We ran r²SCAN on Zn₃Cu₂PtHf₃ (#189) and found that its energy above the convex hull is 55 meV/atom, its cohesive energy Ec is 4.53 eV/atom, its DOS(EF) is 0.64 per eV per atom, its γ_band is 13.59 mJ/(mol K²), its theoretical density is 12.01 g cm⁻³ and its E_form (SOC) is -0.419 eV/atom.
We ran r²SCAN on V₆GeAs (#200) and found that its energy above the convex hull is 0.0 meV/atom, its cohesive energy Ec is 4.81 eV/atom, its DOS(EF) is 0.98 per eV per atom, its γ_band is 18.56 mJ/(mol K²) and its theoretical density is 7.15 g cm⁻³.
We ran r²SCAN on Fe₆MgY₁₂ (#204) and found that its energy above the convex hull is 94 meV/atom, its cohesive energy Ec is 4.09 eV/atom, its DOS(EF) is 0.94 per eV per atom, its γ_band is 42.2 mJ/(mol K²) and its theoretical density is 4.90 g cm⁻³.
We ran r²SCAN on Rh₂HfEu (#123) and found that its energy above the convex hull is 0.0 meV/atom, its cohesive energy Ec is 5.60 eV/atom, its DOS(EF) is 0.56 per eV per atom, its γ_band is 5.28 mJ/(mol K²), its theoretical density is 11.54 g cm⁻³ and its E_form (SOC) is -0.756 eV/atom.
We ran r²SCAN on CdCuCe (#189) and found that its energy above the convex hull is 23 meV/atom, its cohesive energy Ec is 3.20 eV/atom, its DOS(EF) is 0.94 per eV per atom, its γ_band is 6.66 mJ/(mol K²) and its theoretical density is 7.76 g cm⁻³.
When Fe2Co (C2/m) is calculated with r²SCAN, the energy above the convex hull is 34 meV/atom, the cohesive energy Ec is 4.82 eV/atom, the DOS(EF) is 0.35 per eV per atom, the γ_band is 2.49 mJ/(mol K²) and the theoretical density is 8.24 g cm⁻³.
When In₂PdSc (#63) is calculated with r²SCAN, the energy above the convex hull is 38 meV/atom, the cohesive energy Ec is 3.87 eV/atom, the DOS(EF) is 0.41 per eV per atom, the γ_band is 3.84 mJ/(mol K²) and the theoretical density is 7.70 g cm⁻³.
We ran r²SCAN on PdAuIn4 (P4/mmm) and found that its energy above the convex hull is 3 meV/atom, its cohesive energy Ec is 3.26 eV/atom, its DOS(EF) is 0.30 per eV per atom, its γ_band is 4.32 mJ/(mol K²), its theoretical density is 9.32 g cm⁻³ and its E_form (SOC) is -0.411 eV/atom.
When In₃Cu₈Mg (#160) is calculated with r²SCAN, the energy above the convex hull is 5 meV/atom, the cohesive energy Ec is 3.41 eV/atom, the DOS(EF) is 0.33 per eV per atom, the γ_band is 9.4 mJ/(mol K²) and the theoretical density is 8.42 g cm⁻³.
When NiMn₂VP₂ (#26) is calculated with r²SCAN, the energy above the convex hull is 16 meV/atom, the cohesive energy Ec is 4.44 eV/atom, the DOS(EF) is 0.14 per eV per atom, the γ_band is 1.98 mJ/(mol K²) and the theoretical density is 6.37 g cm⁻³.
We ran r²SCAN on Zn₃NiY₂ (#25) and found that its energy above the convex hull is 36 meV/atom, its cohesive energy Ec is 3.29 eV/atom, its DOS(EF) is 0.70 per eV per atom, its γ_band is 9.84 mJ/(mol K²) and its theoretical density is 6.23 g cm⁻³.
We ran r²SCAN on IrNi₅ (#123) and found that its energy above the convex hull is 57 meV/atom, its cohesive energy Ec is 5.01 eV/atom, its DOS(EF) is 1.19 per eV per atom, its γ_band is 16.86 mJ/(mol K²), its theoretical density is 11.86 g cm⁻³ and its E_form (SOC) is 0.045 eV/atom.